{"compound": "TiWS2Se2", "space_group": "Cm", "method": "GFN1-xTB (tight binding)", "remark": "doubtful: it relaxed to a cell whose proportions differ from the given one's by over 8%", "lowest optical phonon frequency at Γ (imaginary shown as negative) [cm⁻¹]": 95.01}